DFT results

Crystal; Symmetry; System; Method; Result
BiIn6Ca; Cmmm, #65; -; r²SCAN; "reflectance at 450 nm 78 %; reflectance at 550 nm 82 %; reflectance at 633 nm 82 %; reflectance at 650 nm 82 %"
GeC; R3m, #160; on the lattice of SiC; HSE; theoretical Eg^dir 4.572 eV